Computed values

According to r2SCAN+rVV10 with HSE06 band edges, a substitutional fluorine impurity at the oxygen site in Sn2O3 (space group R-3, no. 148) (remark: further charges may be stable) has a zero-phonon line for electron capture in charge state 0 of 1.94 eV, a lattice reorganization energy λ (e⁻ capture, initial q = 0) of 1.15 eV, a mean energy of the phonons coupled to electron capture by a center of charge 0 of 43 meV, a Huang–Rhys factor S (lower bound, electron capture, q = 0) of 26.7, a classical CC-diagram barrier to nonradiative electron trapping by a defect of charge 0 of 0.13 eV and a PL band maximum ħω_max for radiative capture of a CBM electron in charge state 0 of 0.79 eV.
At the r2SCAN with HSE06 band edges level, a substitutional cobalt impurity at the molybdenum site in Y2Mo3O12 (space group Pba2, no. 32) (Wyckoff site 4c, atomic coordinates 0.2, 0.51, 0.09) (remark: further charges may be stable) shows a no-phonon line energy for hole trapping by the defect in charge state -2 of 3.07 eV, a relaxation energy for hole capture in charge state -2 of 1.02 eV, an average phonon energy for hole capture in charge state -2 of 71 meV, a lower limit of the Huang-Rhys parameter for hole capture at q = -2 of 14.4, a classical barrier height Eb for nonradiative h⁺ capture at q = -2 of 1.03 eV and an emission peak energy for radiative hole capture in charge state -2 of 2.05 eV.
According to r2SCAN with HSE06 band edges, a vacancy on the hafnium sublattice in CeHf3O8 (space group P1, no. 1) (site 1a: 0.48 0.51 0.95) has a zero-phonon line for electron capture in charge state -2 of 1.91 eV.
According to DD-RSH-CAM, a substitutional tin impurity at the niobium site in ferroelectric LiNbO3 (remark: further charges may be stable) has a zero-phonon line for electron capture in charge state 0 of 4.17 eV, a lattice reorganization energy λ (e⁻ capture, initial q = 0) of 1.60 eV, a mean energy of the phonons coupled to electron capture by a center of charge 0 of 55 meV, a Huang–Rhys factor S (lower bound, electron capture, q = 0) of 29.1, a classical CC-diagram barrier to nonradiative electron trapping by a defect of charge 0 of 1.04 eV and a PL band maximum ħω_max for radiative capture of a CBM electron in charge state 0 of 2.57 eV.
According to r2SCAN with HSE06 band edges, a substitutional antimony impurity at the germanium site in Bi2GeO5 (space group Cmc21, no. 36) has a zero-phonon line for electron capture in charge state 0 of 2.15 eV, a lattice reorganization energy λ (e⁻ capture, initial q = 0) of 1.54 eV, a mean energy of the phonons coupled to electron capture by a center of charge 0 of 37 meV, a Huang–Rhys factor S (lower bound, electron capture, q = 0) of 41.5 and a classical CC-diagram barrier to nonradiative electron trapping by a defect of charge 0 of 0.06 eV.
According to r2SCAN+rVV10 with HSE06 band edges, interstitial C in 2H-WSe2 (space group P63/mmc) has a zero-phonon line for electron capture in charge state 0 of 0.77 eV, a lattice reorganization energy λ (e⁻ capture, initial q = 0) of 0.35 eV, a mean energy of the phonons coupled to electron capture by a center of charge 0 of 20 meV, a classical CC-diagram barrier to nonradiative electron trapping by a defect of charge 0 of 0.12 eV, a PL band maximum ħω_max for radiative capture of a CBM electron in charge state 0 of 0.42 eV and an emission FWHM at 300 K for electron capture in charge state 0 of 0.32 eV.
At the r2SCAN with HSE06 band edges level, a substitutional titanium impurity at the niobium site in 1:2 ordered perovskite Ba3MgNb2O9 shows a zero-phonon line for electron capture in charge state 0 of 3.29 eV, a lattice reorganization energy λ (e⁻ capture, initial q = 0) of 1.23 eV, a mean energy of the phonons coupled to electron capture by a center of charge 0 of 55 meV, a Huang–Rhys factor S (lower bound, electron capture, q = 0) of 22.6, a classical CC-diagram barrier to nonradiative electron trapping by a defect of charge 0 of 0.86 eV and a PL band maximum ħω_max for radiative capture of a CBM electron in charge state 0 of 2.06 eV.
According to r2SCAN+rVV10 with HSE06 band edges, a substitutional zinc impurity at the gallium site in In2GaF5 (space group C2/c, no. 15) (remark: further charges may be stable) has a zero-phonon line for electron capture in charge state 0 of 1.87 eV, a lattice reorganization energy λ (e⁻ capture, initial q = 0) of 1.14 eV, a mean energy of the phonons coupled to electron capture by a center of charge 0 of 32 meV, a Huang–Rhys factor S (lower bound, electron capture, q = 0) of 35.1, a classical CC-diagram barrier to nonradiative electron trapping by a defect of charge 0 of 0.12 eV and a PL band maximum ħω_max for radiative capture of a CBM electron in charge state 0 of 0.74 eV.
According to r2SCAN with HSE06 band edges, a substitutional boron impurity at the silicon site in grossular (Ca3Al2Si3O12) (remark: further charges may be stable) has a zero-phonon line for electron capture in charge state 0 of 5.18 eV, a lattice reorganization energy λ (e⁻ capture, initial q = 0) of 1.52 eV, a mean energy of the phonons coupled to electron capture by a center of charge 0 of 79 meV, a Huang–Rhys factor S (lower bound, electron capture, q = 0) of 19.3, a classical CC-diagram barrier to nonradiative electron trapping by a defect of charge 0 of 2.21 eV and a PL band maximum ħω_max for radiative capture of a CBM electron in charge state 0 of 3.67 eV.
According to r2SCAN with HSE06 band edges, a vacancy on the germanium sublattice in skutterudite Rh2Ge3Se3 (on the 18f position with (x, y, z) = (0.01, 0.17, 0.84)) (remark: further charges may be stable) has a zero-phonon line for electron capture in charge state -1 of 0.65 eV, a lattice reorganization energy λ (e⁻ capture, initial q = -1) of 0.11 eV, a mean energy of the phonons coupled to electron capture by a center of charge -1 of 22 meV, a Huang–Rhys factor S (lower bound, electron capture, q = -1) of 4.8, a classical CC-diagram barrier to nonradiative electron trapping by a defect of charge -1 of 0.69 eV and a PL band maximum ħω_max for radiative capture of a CBM electron in charge state -1 of 0.54 eV.
According to r2SCAN with HSE06 band edges, a substitutional nickel impurity at the strontium site in cubic SrTiO3 (remark: The perfect crystal gains by a distortion that a defect or a carrier set off in another calculation, so it is probably unstable at 0 K, and these numbers are for the undistorted form) has a zero-phonon line for electron capture in charge state +1 of 1.74 eV and a lattice reorganization energy λ (e⁻ capture, initial q = +1) of 1.66 eV.
According to r2SCAN with HSE06 band edges, a substitutional europium impurity at the barium site in BaAl(BO3)F2 (space group P-62c, no. 190) has a zero-phonon line for electron capture in charge state +1 of 5.48 eV, a lattice reorganization energy λ (e⁻ capture, initial q = +1) of 1.05 eV, a mean energy of the phonons coupled to electron capture by a center of charge +1 of 58 meV, a Huang–Rhys factor S (lower bound, electron capture, q = +1) of 18.1, a classical CC-diagram barrier to nonradiative electron trapping by a defect of charge +1 of 4.67 eV and a PL band maximum ħω_max for radiative capture of a CBM electron in charge state +1 of 4.43 eV.
At the HSE level, a nitrogen interstitial in rock-salt MgO shows a no-phonon line energy for hole trapping by the defect in charge state -1 of 3.86 eV, a relaxation energy for hole capture in charge state -1 of 1.57 eV, an emission peak energy for radiative hole capture in charge state -1 of 2.29 eV and an emission linewidth at 300 K for hole capture by the -1 charge state of 0.91 eV.
According to r2SCAN with HSE06 band edges, a vacancy on the oxygen sublattice in ordered inverse spinel Mg2TiO4 (Wyckoff 8d, x = 0.03, y = 0.26, z = 0.75) (remark: further charges may be stable) has a no-phonon line energy for hole trapping by the defect in charge state +1 of 3.70 eV, a relaxation energy for hole capture in charge state +1 of 1.55 eV, an average phonon energy for hole capture in charge state +1 of 55 meV, a lower limit of the Huang-Rhys parameter for hole capture at q = +1 of 28.3, a classical barrier height Eb for nonradiative h⁺ capture at q = +1 of 0.75 eV and an emission peak energy for radiative hole capture in charge state +1 of 2.16 eV.
According to r2SCAN with HSE06 band edges, selenium on the zinc site in ZnGa2Se4 (space group P-42m, no. 111) has a zero-phonon line for electron capture in charge state +1 of 1.44 eV, a lattice reorganization energy λ (e⁻ capture, initial q = +1) of 0.41 eV, a mean energy of the phonons coupled to electron capture by a center of charge +1 of 23 meV, a classical CC-diagram barrier to nonradiative electron trapping by a defect of charge +1 of 0.65 eV, a PL band maximum ħω_max for radiative capture of a CBM electron in charge state +1 of 1.03 eV and an emission FWHM at 300 K for electron capture in charge state +1 of 0.35 eV.
According to r2SCAN with HSE06 band edges, interstitial phosphorus in NaZnP (space group P4/nmm, no. 129) has a no-phonon line energy for hole trapping by the defect in charge state 0 of 1.19 eV, a relaxation energy for hole capture in charge state 0 of 0.63 eV, an average phonon energy for hole capture in charge state 0 of 24 meV, a lower limit of the Huang-Rhys parameter for hole capture at q = 0 of 25.8, a classical barrier height Eb for nonradiative h⁺ capture at q = 0 of 0.13 eV and an emission peak energy for radiative hole capture in charge state 0 of 0.56 eV.